Calculated properties

With DFT-HSE06, we obtain for a Cl(i) center in amorphous lanthanum-oxygen (40 at.% La and 60 at.% O) (averaged over sites) (remark: this method missed its lab check; a learned potential made the glass) a vertical defect level above Ev, charge state 0 to -1 of 2.65 eV and an EC − Et, vertical transition 0 → -1 of 2.10 eV.
With DFT-PBEsol, we obtain for tetragonal Al2FeMn (P4/mmm) (under biaxial strain of -1% in the (100) plane) a volume of 11.9 Å³ per atom.
With DFT-HSE06, we obtain for rhombohedral Co2Ba2FrF9 (R3m) a theoretical VBM–CBM gap of 5.14 eV.
With DFT-r2SCAN, we obtain for cubic Os4CeP12 (Im-3) an elastic modulus c11 of 367 GPa, an elastic modulus c12 of 98.9 GPa and an elastic modulus c44 of 129 GPa.